DFT results

When SnZr₂C MAX phase is calculated with PBEsol, quasi-harmonic to first order, the direction-averaged linear CTE at 300 K from PBEsol is 7.4 ×10⁻⁶ K⁻¹, the PBEsol mean coefficient of linear thermal expansion (CLTE) between 300 and 1000 K is 8.2 ×10⁻⁶ K⁻¹ and the average Grüneisen parameter at 300 K (PBEsol) is 1.50. As measured, it has a linear thermal expansion coefficient of 8.3 10⁻⁶/K (211 MAX phase, polycrystal, dilatometry).
When NpCoB4 in Pbam is calculated with PBEsol, quasi-harmonic to first order, the direction-averaged linear CTE at 300 K from PBEsol is 6.1 ×10⁻⁶ K⁻¹, the PBEsol mean coefficient of linear thermal expansion (CLTE) between 300 and 1000 K is 7.9 ×10⁻⁶ K⁻¹, the average Grüneisen parameter at 300 K (PBEsol) is 1.39 and the isochoric thermal pressure coefficient at 300 K calculated with the PBEsol functional is 4.35 MPa/K.
We ran PBEsol, quasi-harmonic to first order on half-Heusler BiRhZr and found that its direction-averaged linear CTE at 300 K from PBEsol is 7.8 ×10⁻⁶ K⁻¹, its PBEsol mean coefficient of linear thermal expansion (CLTE) between 300 and 1000 K is 8.1 ×10⁻⁶ K⁻¹ and its average Grüneisen parameter at 300 K (PBEsol) is 1.72.
We ran PBEsol, quasi-harmonic to first order on V₆Mg₃C₂N₆ in P-31m and found that its direction-averaged linear CTE at 300 K from PBEsol is 7.7 ×10⁻⁶ K⁻¹, its PBEsol mean coefficient of linear thermal expansion (CLTE) between 300 and 1000 K is 9.8 ×10⁻⁶ K⁻¹, its average Grüneisen parameter at 300 K (PBEsol) is 1.49 and its isochoric thermal pressure coefficient at 300 K calculated with the PBEsol functional is 4.72 MPa/K.
When Tl₇Ag₃ in P6₃mc is calculated with PBEsol, quasi-harmonic to first order, the direction-averaged linear CTE at 300 K from PBEsol is 32.6 ×10⁻⁶ K⁻¹, the average Grüneisen parameter at 300 K (PBEsol) is 2.58 and the isochoric thermal pressure coefficient at 300 K calculated with the PBEsol functional is 4.29 MPa/K.
When MoTh₂C₂ in I4/mmm is calculated with PBEsol, quasi-harmonic to first order, the direction-averaged linear CTE at 300 K from PBEsol is 4.1 ×10⁻⁶ K⁻¹, the PBEsol mean coefficient of linear thermal expansion (CLTE) between 300 and 1000 K is 4.4 ×10⁻⁶ K⁻¹ and the average Grüneisen parameter at 300 K (PBEsol) is 0.84.
When Zn₂Ta in Fd-3m is calculated with PBEsol, quasi-harmonic to first order, the direction-averaged linear CTE at 300 K from PBEsol is 10.7 ×10⁻⁶ K⁻¹, the PBEsol mean coefficient of linear thermal expansion (CLTE) between 300 and 1000 K is 11.2 ×10⁻⁶ K⁻¹, the average Grüneisen parameter at 300 K (PBEsol) is 1.96 and the isochoric thermal pressure coefficient at 300 K calculated with the PBEsol functional is 5.41 MPa/K.
When B2 AlSc in Pm-3m is calculated with PBEsol, quasi-harmonic to first order, the direction-averaged linear CTE at 300 K from PBEsol is 13.2 ×10⁻⁶ K⁻¹, the PBEsol mean coefficient of linear thermal expansion (CLTE) between 300 and 1000 K is 14.4 ×10⁻⁶ K⁻¹ and the average Grüneisen parameter at 300 K (PBEsol) is 1.56.